Computed values

polar orthorhombic HfO₂ (Pca2₁), silicon–silicon defect pair (Si_{Hf}–Si_{Hf}) | HSE06 (remark: the host may rearrange around Si_Hf–Si_Hf(+2)) | pair binding energy (isolated defects minus complex) for Fermi level at the host's own trapped hole's level 0.74 eV
K₄AgPu₃O₁₂ (C2/m) | r2SCAN+U | net magnetic moment μ 0.25 μB per atom
Zn₂CrN₃ (Cmc2₁), at 300 kelvin | r2SCAN | phononic part of the thermal conductivity 24 W m⁻¹ K⁻¹ | isotope-pure lattice thermal conductivity (LTC) 25 W m⁻¹ K⁻¹ | phonon thermal conductivity for a grain size of 100 nm 8.6 W m⁻¹ K⁻¹ | lattice thermal diffusivity 8.7 mm²/s | constant-volume heat capacity 2.77 MJ/(m³ K) | heat-capacity-weighted anharmonic phonon linewidth as a percentage of frequency 1.5
Ti₂Pt₃Zn₂ (R3̄m), gallium-on-zinc substitution (Ga_{Zn}), substitution level 1/8 | rev-vdW-DF2 (remark: doubtful: it includes the strain energy of another functional's geometry) | substitutional energy -0.01 eV
K₃GeO₃(NH₂) (P1̄) | r2SCAN | main component Vzz of the EFG tensor at Ge 5.41 ×10²¹ V/m² | (Vxx − Vyy)/Vzz at the Ge site 0.06 | magnitude of CQ(Ge) 25.7 MHz | Ge NQR frequency ν_NQR (highest line) 4.27 MHz | main component Vzz of the EFG tensor at N -6.06 ×10²¹ V/m² | (Vxx − Vyy)/Vzz at the N site 0.43
Fr₂CuAgTiS₄ (C222) | HSE06 | lowest zone-center optical phonon frequency (negative if imaginary) 15.88 cm^-1
pyrochlore Gd₂Ru₂O₇, oxygen diffusion via vacancies, ion charge: -2, path: the easiest | HSE06 on a learned potential's paths | migration barrier Em 0.72 eV
V₉Ti₂Re (Cmmm), +3% (010) biaxial strain | r2SCAN (remark: without LO-TO splitting) | highest Γ-point phonon frequency 267 cm^-1
Sc₃Ru₅Si₂ (P4/mbm) | r2SCAN | volume-specific absorption cross-section σ_abs/V of a small sphere in H₂O (400–700 nm) 12 μm²/μm³ | volume-specific absorption cross-section σ_abs/V of a small sphere in H₂O (700–1350 nm) 7.8 μm²/μm³
MgPtSc2O6 (R-3), at 600 K | r2SCAN | third-order force as a percentage of the second-order force for classical thermal displacements 20 | four-phonon scattering as a percentage of all scattering of heat-carrying phonons 6 | Wigner coherence term as a percentage of total κL 10
orthorhombic Ag₂GeO₃ (001) covered by monoclinic Nb₂Se (100) | r2SCAN+rVV10 | shortest nearest-neighbour distance across the interface 2.07 Å | interface dipole barrier -1.64 eV
ZrAl₄C₄ (P3̄m1) | r2SCAN | volume 11.8 Å^3/atom
BaRhAsF (P4/nmm) | r2SCAN | elastic stiffness constant C11 129 GPa | elastic stiffness constant C12 37.3 GPa | elastic stiffness constant C13 55.6 GPa | elastic stiffness constant C33 95.9 GPa | elastic stiffness constant C44 39.8 GPa | elastic stiffness constant C66 29.1 GPa
Tl3BSe3 (P21/m) | r2SCANh | calculated minimum direct band gap 2.00 eV | calculated band-gap energy (incl. SOC) 1.60 eV | density ρ 7.11 g/cm3 | decomposition energy (negative if stable) -8 meV/atom
Y3AlC3 (Pmma), electrons | HSE06+SOC | thermopower at 600 K for a doping level of 1e+18 cm⁻³ -1 uV/K | thermopower at 600 K for a doping level of 1e+19 cm⁻³ -1 uV/K | thermopower at 600 K for a doping level of 1e+20 cm⁻³ -1 uV/K
Gd₄GeO₈ (Pnma), at 600 kelvin | r2SCAN | phononic part of the thermal conductivity 1.6 W m⁻¹ K⁻¹ | isotope-pure lattice thermal conductivity (LTC) 1.6 W m⁻¹ K⁻¹ | phonon thermal conductivity for a grain size of 100 nm 1.5 W m⁻¹ K⁻¹ | lattice thermal diffusivity 0.58 mm²/s | constant-volume heat capacity 2.75 MJ/(m³ K) | heat-capacity-weighted anharmonic phonon linewidth as a percentage of frequency 5.1
Mn₃Rh₄Sb (I4/mmm) | r2SCAN | main component Vzz of the EFG tensor at Rh 2.69 ×10²¹ V/m² | (Vxx − Vyy)/Vzz at the Rh site 0.59 | main component Vzz of the EFG tensor at Sb 1.78 ×10²¹ V/m² | (Vxx − Vyy)/Vzz at the Sb site 0.00 | magnitude of CQ(Sb) 23.3 MHz | Sb NQR frequency ν_NQR (highest line) 7.00 MHz
Sc₁₂Co₆Si (Im3̄) | r2SCAN | Curie point temperature 161 K | mean-field transition temperature TMF 232 K | Weiss temperature 232 K
Rb2KNaBr4 (P2/m) | r2SCAN+rVV10 | main component Vzz of the EFG tensor at K 0.75 ×10²¹ V/m² | (Vxx − Vyy)/Vzz at the K site 0.66 | magnitude of CQ(K) 1.10 MHz | K NQR frequency ν_NQR (highest line) 0.588 MHz | main component Vzz of the EFG tensor at Na 0.174 ×10²¹ V/m² | (Vxx − Vyy)/Vzz at the Na site 0.13
NaGe₃₀MoTe₈Se₂₄ (R3m) | HSE06 | calculated band gap 0.29 eV
Sc3RuRh2Ga3 (P-62m) | r2SCAN | heat of formation -0.82 eV per atom
Ti(PO₄)F (C2/c), p-type carriers | r2SCAN+SOC | thermopower at room temperature for a doping level of 1e+18 cm⁻³ 750 uV/K | thermopower at room temperature for a doping level of 1e+19 cm⁻³ 552 uV/K | thermopower at room temperature for a doping level of 1e+20 cm⁻³ 356 uV/K | thermopower at room temperature for a doping level of 1e+21 cm⁻³ 172 uV/K
Ca₂Ti₂SnO₈ (C2/m) | r2SCAN shifted to the HSE06 gap | E_onset (direct absorption, α = 1/μm) 4.83 eV | calculated absorption edge offset above Eg 0.15 eV | E_onset (direct absorption, α = 10/μm) 4.95 eV | absorption coefficient at 589 nm from direct transitions 0.00 per μm | ideal solar cell efficiency η (thickness L = 0.5 μm, direct absorption) 0.0 %
Au2O(SeO3)2 (Pba2), at 300 K | r2SCAN+rVV10 | phononic part of the thermal conductivity 3.2 W m⁻¹ K⁻¹ | isotope-pure lattice thermal conductivity (LTC) 3.2 W m⁻¹ K⁻¹ | phonon thermal conductivity for a grain size of 100 nm 2.4 W m⁻¹ K⁻¹ | lattice thermal diffusivity 1.5 mm²/s | constant-volume heat capacity 2.18 MJ/(m³ K) | heat-capacity-weighted anharmonic phonon linewidth as a percentage of frequency 1.6